monoclinic Cs1 H1 Sn1 [P21/m, No. 11] / r2SCAN+rVV10 / monolayer electron affinity χ: 1.38 eV / vertical distance between the top and bottom atoms of a layer: 4.46 Å / centre-to-centre layer separation in the crystal: 7.30 Å / closest interlayer contact distance: 4.22 Å